HSE06 with spin–orbit coupling run on O7 Sr3 Zr2 (space group I4/mmm), conduction electrons finished: thermoelectric power (TEP) at 900 K with doping of 1e+18 per cubic centimetre = -601 μV/K, thermoelectric power (TEP) at 900 K with doping of 1e+19 per cubic centimetre = -404 μV/K, thermoelectric power (TEP) at 900 K with doping of 1e+20 per cubic centimetre = -212 μV/K, thermoelectric power (TEP) at 900 K with doping of 1e+21 per cubic centimetre = -66 μV/K